{"formula": "AlB2-type BaGa2", "xc": "r2SCAN", "heat capacity at 50 K and constant volume [J/(mol K)]": 38.4, "heat capacity at 100 K and constant volume [J/(mol K)]": 60.3, "heat capacity at 200 K and constant volume [J/(mol K)]": 70.5, "heat capacity at 298 K and constant volume [J/(mol K)]": 72.9, "heat capacity at 600 K and constant volume [J/(mol K)]": 74.4, "heat capacity at 1000 K and constant volume [J/(mol K)]": 74.7}
{"formula": "CrAsSe4", "sg": "C2/m", "xc": "r²SCAN+rVV10", "heat capacity at 50 K and constant volume [J/(mol K)]": 47.4, "heat capacity at 100 K and constant volume [J/(mol K)]": 100.8, "heat capacity at 200 K and constant volume [J/(mol K)]": 133.8, "heat capacity at 298 K and constant volume [J/(mol K)]": 142.2, "heat capacity at 600 K and constant volume [J/(mol K)]": 147.6, "heat capacity at 1000 K and constant volume [J/(mol K)]": 148.8}
{"formula": "alpha-quartz silica (SiO2)", "xc": "r2SCAN", "heat capacity at 50 K and constant volume [J/(mol K)]": 6.0, "heat capacity at 100 K and constant volume [J/(mol K)]": 15.9, "heat capacity at 200 K and constant volume [J/(mol K)]": 32.4, "heat capacity at 298 K and constant volume [J/(mol K)]": 44.1, "heat capacity at 600 K and constant volume [J/(mol K)]": 62.1, "heat capacity at 1000 K and constant volume [J/(mol K)]": 69.6, "experiment": "heat capacity 44.4 J/(mol K) (quartz, 300 K, constant stress)"}
{"formula": "InAsS4", "sg": "I-4", "xc": "r²SCAN+rVV10", "heat capacity at 50 K and constant volume [J/(mol K)]": 44.4, "heat capacity at 100 K and constant volume [J/(mol K)]": 79.8, "heat capacity at 200 K and constant volume [J/(mol K)]": 118.8, "heat capacity at 298 K and constant volume [J/(mol K)]": 133.2, "heat capacity at 600 K and constant volume [J/(mol K)]": 145.2, "heat capacity at 1000 K and constant volume [J/(mol K)]": 148.2}